Within DFT-r2SCAN, TlSe-type thallium indium ditelluride is found to have a shear modulus of 13 GPa and a Young's modulus of 33 GPa.
rhombohedral Be2 Mg2 Se1 Te3 (R3m) was studied in DFT-PBEsol, where its elastic constant C13 equals 29.10 GPa, its elastic constant C33 equals 100.8 GPa, its elastic constant C44 equals 11.45 GPa, its Poisson's ratio (Hill average) equals 0.329, its longitudinal speed of sound in a polycrystal equals 4.142 km/s and its transverse speed of sound in a polycrystal equals 2.091 km/s.
Within DFT-r2SCAN, a (001) slab of tetragonal Co1 Ga2 La3 (P4/mmm) is found to have a surface energy of 1.00 J/m2.
Within DFT-r2SCAN, a (10-10) slab of hexagonal Cu1 La1 Pd1 (P-6m2) (outermost layer Cu, subsurface La and, on the other side, outermost layer Pd, subsurface La) is found to have a mean surface energy of 1.31 J/m² and a mean tensile surface stress averaged over directions of 1.4 N/m.
Within DFT-r2SCAN, SrAuSn4 (Cmcm) is found to have a states at Fermi level with spin-orbit coupling of 0.42 per eV per atom.
monoclinic Co1 Cs1 Rh1 S3 (P2_1/m) was studied in DFT-r2SCAN, where its energy above hull equals 18 meV/atom, its cohesive energy equals 4.07 eV/atom and its density equals 4.74 g/cm³.
Within r²SCAN+rVV10, orthorhombic Cr1 Ir1 Te1 (Cmcm) is found to have an elastic constant (C11) of 174 GPa, an elastic constant (C12) of 20.3 GPa, an elastic constant (C13) of 32.2 GPa, an elastic constant (C22) of 44.0 GPa, an elastic constant (C23) of 20.5 GPa and an elastic constant (C33) of 200 GPa.
tetragonal Fe2 Mn5 Ni7 (P4/mmm) (+1.2% biaxial strain in the (001) plane) was studied in PBEsol+DMFT, where its largest lasting moment of a d shell in the paramagnet equals 3.576 μB and its largest instantaneous moment of a d shell equals 3.721 μB.
Within r²SCAN+U, CuFeP2O7 (P1) is found to have an energy above hull of 20 meV/atom and a density of 4.04 g/cm³.
A (011) slab of orthorhombic Cu1 Mg2 (Fddd) (outermost layer Mg, subsurface Cu) was studied in DFT-r2SCAN, where its tensile surface stress averaged over directions equals 1.0 N/m.
Within HSE06+SOC, electron transport in monoclinic lithium hydrogen tartrate (C4H5LiO6) (P2_1) is found to have a Seebeck coefficient at 300 K (doping 1e+18 per cm³) of -777 μV/K, a Seebeck coefficient at 300 K (doping 1e+19 per cm³) of -579 μV/K, a Seebeck coefficient at 300 K (doping 1e+20 per cm³) of -381 μV/K and a Seebeck coefficient at 300 K (doping 1e+21 per cm³) of -187 μV/K.
monoclinic Br1 Co2 N1 (C2) was studied in a test of r²SCAN+rVV10's magnetic order (no splitting calculated) (remark: not an altermagnet, but too close in energy to one to be ranked), where its mean altermagnetic splitting in HSE06 equals 0.000 eV.
Within r²SCAN+rVV10, rhombohedral Dy1 Se2 Tl1 (R-3m) (at 600 K) is found to have a lattice thermal conductivity within one 100 nm grain (a) of 0.72 W/(m K), a lattice thermal conductivity within one 100 nm grain (b) of 0.72 W/(m K) and a lattice thermal conductivity within one 100 nm grain (c) of 0.47 W/(m K).
A neutral F interstitial in KBa2O6I (R-3) (30-atom cell, from the pure elements) was studied in DFT-PBEsol, where its defect formation energy equals -0.41 eV.
monoclinic Al1 Bi2 Cs3 (C2/m) (temperature: 300) was studied in Boltzmann equation in PET-MAD, on a structure that the potential relaxed and DFT didn't, where its mean width of the phonons, as a share of their frequency, at 300 K by the Boltzmann equation in a learned potential equals 8.07 %.
W5B21 (P63/m) was studied in PBE0, where its bulk modulus equals 305 GPa.
Within DFT-r2SCAN, tetragonal Al8 Mn4 Pr1 (I4/mmm) is found to have an elastic constant (C11) of 227 GPa, an elastic constant (C12) of 26.6 GPa, an elastic constant (C13) of 33.2 GPa, an elastic constant (C33) of 186 GPa, an elastic constant (C44) of 71.2 GPa and an elastic constant (C66) of 61.2 GPa.
Within AM05, tetragonal Al2 Ni1 Rh1 (P4/mmm) is found to have a lowest optical phonon at the zone centre (negative if imaginary) of 127.3 cm⁻¹.
orthorhombic Cu1 O1 Sc3 (Cmcm) was studied in DFT-r2SCAN (remark: metallic, and in good metals electrons carry most of the heat), where its electronic thermal conductivity by Wiedemann Franz at 300 K equals 7.0 W/(m K), its bulk over shear modulus equals 1.96, its longitudinal sound speed equals 6.37 km/s, its transverse sound speed equals 3.51 km/s, its mean sound speed equals 3.91 km/s, its Debye temperature equals 461 K and its minimum lattice thermal conductivity equals 1.2 W/(m K).
Within DFT-r2SCAN, monoclinic Ag2 As1 Ba8 (Cm) is found to have a resistivity times mean free path along worst axis of 110 ×10⁻¹⁶ Ω m² and a spin polarisation of current of 6 %.
Within DFT-r2SCAN, Ti2NbSi6 (C222) is found to have a mean Bader basin volume (Ti) of 9.7 Å³, a mean Bader basin volume (Nb) of 13.8 Å³ and a mean Bader basin volume (Si) of 15.7 Å³.
Within DFT-r2SCAN, orthorhombic Al1 C4 Zr6 (Cmcm) (remark: metallic, and in good metals electrons carry most of the heat) is found to have a bulk over shear modulus of 1.42, a longitudinal sound speed of 7.32 km/s, a transverse sound speed of 4.41 km/s, a mean sound speed of 4.87 km/s, a Debye temperature of 583 K and a minimum lattice thermal conductivity of 1.5 W/(m K).
wurtsalt ZnZrN2 (P3m1) (temperature: 300, mass of: Zn, mass: 14.0) was studied in Boltzmann equation in the hybrid HSE06, with Zn's mass set to 14, where its mean lattice thermal conductivity at 300 K by the Boltzmann equation in HSE06, with one element's mass changed equals 13.89 W/(m K), its lattice thermal conductivity in its best direction at 300 K by the Boltzmann equation in HSE06, with one element's mass changed equals 14.20 W/(m K), its lattice thermal conductivity in its worst direction at 300 K by the Boltzmann equation in HSE06, with one element's mass changed equals 13.27 W/(m K), its ratio of the best direction's lattice thermal conductivity to the worst's at 300 K by the Boltzmann equation in HSE06, with one element's mass changed equals 1.07, its mean lattice thermal conductivity with one isotope of each element at 300 K by the Boltzmann equation in HSE06, with one element's mass changed equals 14.13 W/(m K) and its mean width of the phonons, as a share of their frequency, at 300 K by the Boltzmann equation in HSE06, with one element's mass changed equals 2.59 %.
orthorhombic Mn2 O4 Sc1 (Imma) was studied in r²SCAN+U, where its electron mass (along a) equals 1.1 m_e, its electron mass (along b) equals 3.0 m_e and its electron mass (along c) equals 4.0 m_e.